We ran vdW-DF3-opt2 on AuBrCl (space group No. 11) and found that its unit cell volume (Z = 2) is 161.3 Å³.
When Zn3WO6 (space group No. 15) is calculated with r²SCAN, the unit cell volume (120 atoms) is 1354 Å³.